| formula | symmetry | method | remark | result |
|---|---|---|---|---|
| intermetallic CoPd | No. 166 | SevenNet-0 (machine-learned potential) | - | cell volume (hexagonal axes) 80.76 Å³; number of formula units Z 3 |
| CdSn₂Zn₃O₆ (cadmium tin zinc oxide) | No. 99 | rev-vdW-DF2 | - | cell volume 185.2 Å³; number of atoms in the cell 12 |
| B1 InN | - | GFN1-xTB (tight binding) | - | cell volume 114.8 Å³; number of atoms in the cell 8 |
| TlCuZrN₂ (thallium copper zirconium nitride) | No. 115 | PET-OMat-S (machine-learned potential) | - | cell volume (Z = 1) 93.11 Å³ |
| intermetallic ZrAg₅ | No. 123 | LDA | - | cell volume (Z = 1) 100.8 Å³ |
| GaIn2PAs2 | I-4m2 | PBE+D4 | - | cell volume 309.3 Å³; number of formula units Z 2 |
| Mg₂CdZnS₄ (magnesium cadmium zinc sulfide) | No. 38 | LDA | - | cell volume (16 atoms) 345.6 Å³; volume per atom 21.60 Å³ |
| Mg2SiGeO6 | P1 | r²SCAN | - | cell volume 106.9 Å³; number of atoms in the cell 10 |
| LiTh₂(PO₄)₃ | No. 9 | r²SCAN | - | cell volume 949.7 Å³; number of formula units Z 4 |
| GaNbTe₃ (gallium niobium telluride) | No. 147 | r2SCAN+rVV10 | - | cell volume (60 atoms) 1751 Å³; volume per atom 29.19 Å³ |
| Al₃GaN₄ (aluminum gallium nitride) | No. 221 | MACE-MPA-0+D3(BJ) (machine-learned potential) | - | cell volume 68.04 Å³; number of formula units Z 1; volume per atom 8.505 Å³ |
| MgCd3S3Se | Fmm2 | MACE-MPA-0 (machine-learned potential) | - | cell volume 1339 Å³; number of formula units Z 8 |
| LaCuO₃ (lanthanum copper oxide) | No. 40 | PBEsol | - | cell volume 272.6 Å³; number of formula units Z 4 |
| intermetallic Mg₂NiAu | No. 225 | MS2 | - | cell volume 246.3 Å³; number of atoms in the cell 16 |
| Cs₂Rb₂OBr₂ | No. 139 | PBEsol | - | cell volume (Z = 2) 530.9 Å³ |
| Sc₂In₂AlN₅ (scandium indium aluminum nitride) | No. 44 | SevenNet-0 (machine-learned potential) | - | cell volume 232.4 Å³; number of formula units Z 2 |
| Sr₂Ni₂SbAsN | No. 1 | MACE-MPA-0 (machine-learned potential) | - | cell volume (Z = 1) 143.6 Å³; volume per atom 20.52 Å³ |
| BaAu2 | P6/mmm | PET-MAD-S 1.6 (machine-learned potential) | - | cell volume (3 atoms) 84.72 Å³ |
| Li₂BaSnSe₄ (lithium barium tin selenide) | No. 121 | PBE | - | cell volume 443.4 Å³; number of formula units Z 2 |
| SnB2O3H2 | P31m | SCAN+rVV10 | - | cell volume 76.98 Å³; number of atoms in the cell 8; volume per atom 9.622 Å³ |
| CsY(SO₄)₂ | No. 147 | r²SCAN | - | cell volume 213.8 Å³; number of atoms in the cell 12 |
| Pb₂Sn₂S₃Te | No. 47 | LDA | - | cell volume 205.4 Å³; number of formula units Z 1 |
| zincblende MgTe | - | r²SCAN | - | cell volume 270.5 Å³; number of formula units Z 4 |
| MnFeO3 | C2/m | r2SCAN+U | - | cell volume 226.0 Å³; number of atoms in the cell 20 |
| intermetallic Ti₃TaCo₄Al₄ | No. 25 | EAM (force field) | doubtful: it relaxed to a cell whose proportions differ from the given one's by over 8% | cell volume (Z = 1) 179.4 Å³ |
| Pb₂Ge₂Se₂TeS | No. 123 | PBEsol | - | cell volume 206.8 Å³; number of formula units Z 1 |
| Pd₃Te₃Se | No. 8 | SevenNet-0 (machine-learned potential) | doubtful: it relaxed to a cell whose proportions differ from the given one's by over 8% | cell volume 319.3 Å³; number of formula units Z 2 |
| Ti₁₃Se₈S₁₈ | No. 147 | r2SCAN+rVV10 | - | cell volume (Z = 1) 788.2 Å³; volume per atom 20.21 Å³ |
| GdRu2 | Fd-3m | PBEsol | not the ground state | cell volume 416.9 Å³; number of atoms in the cell 24 |
| NbPtGe | Pnma | r²SCAN | - | cell volume 192.4 Å³; number of atoms in the cell 12 |
| Tl₂CdTe₄ (thallium cadmium telluride) | No. 122 | r2SCAN+rVV10 | - | cell volume 989.2 Å³; number of atoms in the cell 28 |
| NiAs-type NbS | No. 194 | MACE-MPA-0 (machine-learned potential) | - | cell volume (4 atoms) 62.92 Å³; volume per atom 15.73 Å³ |